ordered Y6Si0.5Ge0.5Te3Se2 (C2/m, #12) was studied in DFT (PBEsol), where its cell volume V (48 atoms) equals 1240 Å³.
Within DFT (PBEsol), MgHfO3 (Pnma) is found to have a cell volume V (20 atoms) of 222.6 Å³ and a volume per atom of 11.13 Å³.